Computed values

When rhombohedral Ti3V3Sn2 [R32] is calculated with DFT-r2SCAN, the energy of formation is -0.2 eV per atom. When orthorhombic Ir2C [Pnnm] is calculated with DFT-HSE06, the lowest optical phonon at the zone centre (negative if imaginary) is 72.54 cm⁻¹.